H5 Ir1 Mg2 (space group #129) / r2SCAN / crystal density 5.63 g/cm³ / ΔE vs. competing phases -20 meV per atom / atomization energy per atom 3.21 eV atom⁻¹
As1 B3 N4 (space group #215) / PET-OMat-S (machine-learned potential) (remark: without LO-TO splitting) / highest-frequency Γ mode without LO–TO splitting 805 1/cm